{"compound": "CsPrHgSe3", "space_group": "#63", "method": "r2SCAN+rVV10 shifted to the HSE06 gap", "remark": "4f levels left out", "calculated onset above band gap [eV]": 0.10, "onset of direct absorption at 10 per μm [eV]": 3.15, "direct absorption at 589 nm [per μm]": 0.00, "efficiency of an ideal solar cell 0.5 μm thick by direct absorption [%]": 15.2}
{"compound": "CsRbH2Cl4", "space_group": "#97", "method": "r2SCAN+rVV10 shifted to the HSE06 gap", "onset of direct absorption at 1 per μm [eV]": 6.84, "calculated onset above band gap [eV]": 0.04, "onset of direct absorption at 10 per μm [eV]": 7.67, "direct absorption at 589 nm [per μm]": 0.00, "efficiency of an ideal solar cell 0.5 μm thick by direct absorption [%]": 0.0}
{"compound": "KCrO3Cl", "space_group": "#14", "system": "electrons in the conduction band", "method": "r2SCAN + spin-orbit coupling", "remark": "The electrons are so heavy that they may hop rather than move in bands, which the calculation assumes", "Seebeck coefficient at 900 K (doping 1e+18 per cm³) [μV/K]": -864, "Seebeck coefficient at 900 K (doping 1e+19 per cm³) [μV/K]": -666, "Seebeck coefficient at 900 K (doping 1e+20 per cm³) [μV/K]": -468, "Seebeck coefficient at 900 K (doping 1e+21 per cm³) [μV/K]": -270}
{"compound": "BaSn2O3", "space_group": "#15", "system": "pressure: 1 GPa", "method": "DFT (r2SCAN)", "volume [Å³ per atom]": 20.4}
{"compound": "Y3IrPtIn3", "space_group": "#174", "method": "DFT (r2SCAN)", "mean Bader charge (Y) [e]": 1.67, "mean Bader charge (Ir) [e]": -1.97, "mean Bader charge (Pt) [e]": -1.73, "mean Bader charge (In) [e]": -0.44}
{"compound": "YVNO", "space_group": "#123", "method": "PBEsol+DMFT", "largest lasting moment of a d shell in the paramagnet [μB]": 2.831, "largest instantaneous moment of a d shell [μB]": 2.934}
{"compound": "Ge5Te4Se", "space_group": "#12", "system": "electrons in the conduction band", "method": "HSE06 + spin-orbit coupling", "Seebeck coefficient at 600 K (doping 1e+19 per cm³) [μV/K]": -360, "Seebeck coefficient at 600 K (doping 1e+20 per cm³) [μV/K]": -216}
{"compound": "Rb2PbTeS", "space_group": "#11", "method": "r2SCAN+rVV10", "electron density of states mass [m_e]": 1.5, "effective density of conduction states at 300 K [per cm³]": 4.6e+19, "distance to the next conduction band [eV]": 0.95, "hole mass [m_e]": 0.86, "hole density of states mass [m_e]": 2.5, "effective density of valence states at 300 K [per cm³]": 9.8e+19}